Computed values

Co2Cu7Sn3 (space group Imm2); LDA; net moment 0.00 μB/formula unit
RbCuAlN2 (space group P-4m2, no. 115); LDA (remark: another spin order may be lower); net moment 0.82 μB/formula unit
CrHI (space group P6_3/mmc, no. 194); BLYP (remark: another spin order may be lower); net moment 4.00 μB/formula unit
ZrSBr (space group Pmmn, no. 59); r2SCAN+rVV10; net moment 0.00 μB/formula unit
Sc2MgCu2 (space group P4/mbm, no. 127); r2SCAN; net moment 0.00 μB/formula unit
MoFeNi2 (space group P4/mmm, no. 123); PBE (remark: another spin order may be lower); net moment 3.51 μB/formula unit
tetragonal LaVO4 (space group I41/amd); r2SCAN; net moment 0.00 μB/formula unit
NaLiS (space group P4/nmm, no. 129); r2SCAN+rVV10; net moment 0.00 μB/formula unit
wurtzite MnO; r2SCAN+U; net moment 0.00 μB/formula unit
Zr2VAl3 (space group R-3m, no. 166); AM05; net moment 0.00 μB/formula unit
PrRe4Si2 (space group Cmmm); r2SCAN (remark: 4f moments left out); net moment 0.00 μB/formula unit
TiTa3Se2 (space group P4mm, no. 99); r2SCAN; net moment 0.00 μB/formula unit
CePdIn2 (space group Cmcm, no. 63); PBEsol; net moment 0.55 μB/formula unit
SrFeSb2O6 (space group R3, no. 146); PBEsol (remark: another spin order may be lower); net moment 4.0 μB/formula unit
Rb2RaU2O7 (space group I4/mmm, no. 139); r2SCAN+U; net moment 0.00 μB/formula unit
calcite-type NiCO3; PBE+U; net moment 0.00 μB/formula unit
CaHSeI (space group Ima2, no. 46); r2SCAN+rVV10; net moment 0.00 μB/formula unit
HfOs2Si2 (space group I4/mmm); r2SCAN; net moment 0.00 μB/formula unit
Ga16Sn7SiO40 (space group Pmm2); r2SCANh; net moment 0.00 μB/formula unit
Al3CrO6 (space group Pc); r2SCAN+U; net moment 0.00 μB/formula unit
Ti2TaNbNi2Al10 (space group I4/mmm, no. 139); PBEsol (remark: another spin order may be lower); net moment 1.70 μB/formula unit
Rb2TeI6 (space group Fm-3m, no. 225); r2SCAN+rVV10; net moment 0.00 μB/formula unit
GdBrF2 (space group P21/m); r2SCAN (remark: the magnetic order is undecided); net moment 7.0 μB/formula unit
SrLaGaO4 (space group P2_12_12_1, no. 19); HSE06; net moment 0.00 μB/formula unit